Crystal  Symmetry  System  Theory  Remark  Result
delta-gallium selenide  P6₃mc  phosphorus-for-selenium substitution (P_Se)  r²SCAN+rVV10, against HSE06's band edges  -  acceptor ionisation energy (EA − EV) 0.09 eV; deepest defect level measured from the nearest band edge 0.09 eV
CrHO₅P  P-1  -  r²SCAN+U  -  electronic DOS at the Fermi energy 0.058 per eV per atom
(NH4)2ReCl6  Fm-3m  -  r²SCAN+rVV10  -  T_ord (mean field) 34 K; Curie–Weiss temperature -102 K; width of the magnon spectrum 12 meV; maximum magnon velocity 8.7 km s⁻¹
GaGe2Sb  I-42d  (110) surface, 6.3 Å film  r²SCAN+SOC  doubtful  D(E) averaged from about 0.2 eV below to about 0.2 eV above EF 0.252 states/eV per atom
strontium platinum gallium germanide (Sr₂Pt₄Ga₃Ge)  P-4m2  -  r2SCAN  elastically unstable  C11 154 GPa; C12 65.6 GPa; C13 97.3 GPa; C33 146 GPa; C44 34.8 GPa; C66 -4.2 GPa
Ge₁₂SiSn  R3m  pressurized to 8 GPa  r2SCAN  doubtful: the gap is so narrow that the bands may be crossed or inverted  calculated Eg (direct) 0.076 eV
thallium magnesium mercury fluoride (Tl₃MgHg₂F₉)  P-3m1  -  r2SCAN  -  electron DOS effective mass 2.7 mₑ; conduction band effective density of states Nc at 300 K 1.1e+20 cm⁻³; splitting between the lowest and second-lowest conduction bands 0.67 eV; effective mass of a hole (m*h) 5.4 mₑ; effective hole mass for density of states calculations 18 mₑ; valence band effective density of states Nv at 300 K 1.9e+21 cm⁻³
KClF6  R-3  -  r²SCAN shifted to the HSE06 gap  -  n(E ⊥ c) at 589 nm 1.87; nc(589 nm) 1.89
alpha-quartz SiO2  P3221  C on Si's site next to Ga on Si's site  r2SCAN  -  (0/1-) acceptor level above the valence band 1.33 eV
intermetallic Mg₄Ag₂In₅  P2/m  -  r2SCAN  -  electric field gradient Vzz at Ag 5.19 ×10²¹ V/m²; η of the EFG at Ag 0.58
intermetallic Ba₄IrAg₃  Pm  -  r2SCAN  -  ρλ along the worst axis 30.1 ×10⁻¹⁶ Ω m²
AsCa₃N  Pm-3m  electron transport  HSE06+SOC  -  absolute Seebeck coefficient S(T = 600 K) at doping level N = 1e+18 cm⁻³ -524 μV/K; absolute Seebeck coefficient S(T = 600 K) at doping level N = 1e+19 cm⁻³ -328 μV/K; absolute Seebeck coefficient S(T = 600 K) at doping level N = 1e+20 cm⁻³ -150 μV/K; absolute Seebeck coefficient S(T = 600 K) at doping level N = 1e+21 cm⁻³ -39 μV/K
copper gold oxide (CuAuO₂)  R-3m  -  r2SCAN  -  absolute value of eQV_zz/h at the oxygen nucleus 3.93 MHz; highest-frequency O NQR line 1.18 MHz
titanium tantalum boride (TiTaB)  Cmcm  -  r2SCAN  -  absorption cross section per unit volume of a small sphere in water from 400 to 700 nm 14 μm²/μm³; absorption cross section per unit volume of a small sphere in water from 700 to 1350 nm 6.3 μm²/μm³
P42/mnm MgF2(110) on graphene  -  -  r²SCAN+rVV10  an idealized interface; this method failed its lab check  frozen-ion inverse interfacial capacitance 13.3 m²/F; interface contribution to EOT (frozen ions) 4.6 Å
Cl₅Cs₂NbSe(100) surface  I4mm  7.3 Å thick  r2SCAN  -  VBM depth below vacuum 6.55 eV